At the DFT-PBEsol level, hexagonal HfTi<sub>2</sub> [P6/mmm, hexagonal] shows a unit cell volume (3 atoms) of 54.81 Å³.
At the MS0 level, tetragonal Na<sub>2</sub>ZnSiTe<sub>4</sub> [I-4, tetragonal] shows a cell volume V (16 atoms) of 530.9 Å³ and a volume per atom of 33.18 Å³.
According to DFT-r2SCAN, trigonal ZnAl<sub>3</sub>ZrN<sub>5</sub> [P3m1, trigonal] has a volume of the unit cell of 114.0 Å³, a number of formula units Z of 1 and a volume per atom of 11.40 Å³.
According to LAK, orthorhombic NaLiB<sub>2</sub>C<sub>2</sub> [Pmm2, orthorhombic] has a unit cell volume of 52.34 Å³ and a number of atoms in the cell of 6.
At the r2SCAN+rVV10 level, Tl2Hg3S4 [C2/c] shows a unit cell volume (36 atoms) of 915.5 Å³ and a volume per atom of 25.43 Å³.
At the r2SCAN+U+rVV10 level, monoclinic ZnNiSb<sub>2</sub>O<sub>5</sub> [P2<sub>1</sub>/c, monoclinic] shows a unit cell volume (72 atoms) of 1058 Å³.
According to PET-OMat-S (machine-learned potential), tetragonal Co<sub>2</sub>TiSi<sub>2</sub> [I4/mmm, tetragonal] has a volume of the conventional unit cell (10 atoms) of 128.5 Å³ and a volume per atom of 12.85 Å³.
According to DFT-r2SCAN, Ca2IrSn2 [C2/m] has a volume of the conventional unit cell of 508.6 Å³ and a number of formula units Z of 4.
At the r2SCAN+rVV10 level, monoclinic RuTa<sub>2</sub>O<sub>7</sub> [C2/c, monoclinic] shows a volume of the unit cell of 456.4 Å³ and a number of atoms in the cell of 40.
At the SevenNet-0 (machine-learned potential) level, tetragonal Li<sub>4</sub>Ba<sub>4</sub>BiSb<sub>3</sub> [I4mm, tetragonal] shows a conventional cell volume (24 atoms) of 754.7 Å³.
At the SCAN level, cubic Ba<sub>2</sub>LaFeO<sub>6</sub> [Fm-3m, cubic] (remark: not the ground state) shows a conventional cell volume (Z = 4) of 586.5 Å³ and a volume per atom of 14.66 Å³.
At the rVV10 level, tetragonal InBi (indium monobismuthide) [P4/nmm, tetragonal] shows a unit-cell volume (Z = 2) of 128.4 Å³ and a volume per atom of 32.09 Å³.